DFT results

formula; symmetry; case; functional; linear specific heat coefficient γ [mJ/(mol K²)]
YTiPO; No. 129; at the lattice parameters of YRuPO; PBEsol+DMFT; 4.852
Pt₅NiP; No. 123; -; PBEsol+DMFT; 21.896